Calculated properties

When BaMoN2 (space group P4/nmm) (on the lattice of BaSnN2) is calculated with PET-MAD-S 1.6 (machine-learned potential), the lowest optical phonon at the zone centre (negative if imaginary) is -191.1 cm⁻¹. We ran r2SCAN with HSE06's shift on amorphous Al76Ti24 oxide (remark: a learned potential made the glass) and found that its computed Tauc gap is 4.358 eV and its refractive index at 633 nm is 1.876. We ran DFT (PBEsol) on YCuInAl4 (space group P4/mmm) and found that its volume is 18.5 Å³ per atom. When Rb₂Pa₂UTe₆ (space group C2/m, No. 12) is calculated with r2SCAN+rVV10, the states at Fermi level with spin-orbit coupling is 0.44 per eV per atom. We ran DFT (r2SCAN) on Nb₂PdPt₆ (space group C2/m, No. 12) and found that its mean Bader basin volume (Nb) is 11.8 Å³, its mean Bader basin volume (Pd) is 14.5 Å³ and its mean Bader basin volume (Pt) is 17.1 Å³. We ran DFT (r2SCAN) on Ca₆Sb₂ON (space group Fm3̄m, No. 225) and found that its mean Bader basin volume (Ca) is 14.3 Å³, its mean Bader basin volume (Sb) is 50.9 Å³, its mean Bader basin volume (O) is 16.6 Å³ and its mean Bader basin volume (N) is 18.8 Å³. We ran r2SCAN, with a whole hole on YCu₆O₈I (space group Fm3̄m, No. 225) (element: O, hole: whole) (remark: may be 1 to 2 eV off in a magnet with no gap) and found that its first inflection of the O K edge with a whole hole is 528.7 eV, its first peak of the O K edge with a whole hole is 529.2 eV and its tallest peak of the O K edge with a whole hole is 537.0 eV. When L11 PtCu (space group R3̄m, No. 166) is calculated with DFT (r2SCAN), the elastic constant (C11) is 368 GPa, the elastic constant (C12) is 152 GPa, the elastic constant (C13) is 148 GPa, the elastic constant (C33) is 342 GPa, the elastic constant (C44) is 61.2 GPa and the elastic constant (C14) is -25.4 GPa. We ran DFT (r2SCAN) on Ba₃W₂O₉ (space group R3̄c, No. 167) and found that its electronic permittivity is 3.91, its ionic permittivity is 13.6, its refractive index is 1.98, its birefringence is 0.027, its reflectance below the gap is 0.108 and its electronic polarisability is 24.5 Å³ per formula unit. We ran rev-vdW-DF2 on Sn3Cl4Br2 (space group P-3m1) and found that its computed band gap is 2.14 eV. When Au vacancy in SrAu2S2 (space group I41/amd) is calculated with r2SCAN+rVV10 with HSE06 band edges, the transition level above valence band (+1/-1) is 0.44 eV and the transition level below conduction band (+1/-1) is 1.99 eV. We ran DFT (r2SCAN) on Mn5Ir (space group Amm2) and found that its states at the Fermi level is 0.72 per eV per atom.